Within DFT-PBEsol, Ag4TeSe3S4 (space group P1) is found to have a unit cell volume of 273.0 Å³ and a number of formula units Z of 1.

AuGaTe2 (space group I-42d) was studied in AM05, where its unit cell volume (16 atoms) equals 491.0 Å³.

Within HISS, NbW4 (space group I4/m) is found to have a unit cell volume of 160.6 Å³ and a number of formula units Z of 2.

Within PET-OMAD-S (machine-learned potential), Ga3MgBa (space group I-4m2) is found to have a unit cell volume (Z = 2) of 230.6 Å³ and a volume per atom of 23.06 Å³.

ordered Hf0.5Zr0.5O2 (space group C2/m) was studied in DFT-PBE, where its unit cell volume equals 264.6 Å³ and its number of atoms in the cell equals 24.

Within DFT-r2SCAN, WSmO3N (space group P-1) is found to have a unit cell volume of 158.8 Å³ and a number of formula units Z of 2.

Within DFT-r2SCAN, NiBa5O2 (space group P-1) is found to have a unit cell volume of 1452 Å³ and a number of formula units Z of 4.

Within DFT-PBEsol, Pb5SSe2Te2 (space group Imm2) is found to have a unit cell volume (20 atoms) of 597.6 Å³.

NiCo4Ti (space group F-43m) was studied in EAM (force field), where its unit cell volume (Z = 4) equals 298.9 Å³ and its volume per atom equals 12.45 Å³.

Within SevenNet-l3i5 (machine-learned potential), Zn2Rh3Sb (space group P-3m1) is found to have a unit cell volume of 90.41 Å³ and a number of atoms in the cell of 6.

Within DFT-HSE06, AgCs5As2 (space group R-3m) is found to have a unit cell volume (hexagonal axes, Z = 3) of 995.5 Å³.

Within DFT-HSE06, La2BaGeSe2 (space group P-3m1) is found to have a unit cell volume (6 atoms) of 191.9 Å³ and a volume per atom of 31.99 Å³.

In2Ga2Sb3P (space group R3m) was studied in DFT-PBE, where its unit cell volume (hexagonal axes) equals 738.7 Å³ and its number of atoms in the cell equals 24.

Within DFT-HSE06, InPt7 (space group Fm-3m) is found to have a unit cell volume of 499.0 Å³, a number of atoms in the cell of 32 and a volume per atom of 15.60 Å³.

Within DFT-HSE06, Co2WGe2 (space group Fmmm) is found to have a unit cell volume of 261.7 Å³ and a number of formula units Z of 4.

La3Hf4N3 (space group P21/m) was studied in DFT-r2SCAN, where its unit cell volume equals 1566 Å³ and its number of atoms in the cell equals 80.

Within r2SCAN+D3(BJ), arsenious sulfide (space group C2/m) is found to have a unit cell volume (20 atoms) of 431.9 Å³.

Within PET-MAD-S 1.6 (machine-learned potential), Cd6ZnMg3S2Te8 (space group P1) is found to have a unit cell volume of 633.2 Å³ and a number of formula units Z of 1.

tetragonal sodium metaniobate (space group P4/mbm) was studied in DFT-r2SCAN, where its unit cell volume (Z = 2) equals 118.9 Å³.

Within mBEEF, InPt2MgBa (space group F222) is found to have a unit cell volume (Z = 4) of 464.2 Å³.

Al7YN8 (space group P4/mmm) was studied in MACE-MPA-0 (machine-learned potential), where its unit cell volume (16 atoms) equals 152.9 Å³.

Al3Ga2N5 (space group I4/mmm) was studied in DFT (LDA), where its unit cell volume equals 171.5 Å³ and its number of formula units Z equals 2.

Within HISS, AgZnRh4Sc2B (space group I4mm) is found to have a unit cell volume (Z = 2) of 259.4 Å³.

Within DFT-r2SCAN, BiKSSe (space group R3m) is found to have a unit cell volume (hexagonal axes, Z = 3) of 346.7 Å³.